Calculated properties

Crystal; Functional; Formation energy E_f of the Frenkel pair [eV]; Defect-pair relaxation volume V_rel [Å³]
atom of tin dislodged from its site in a GaAs lattice held at +1.4% strain; GGA-PBEsol; 5.09; 1.49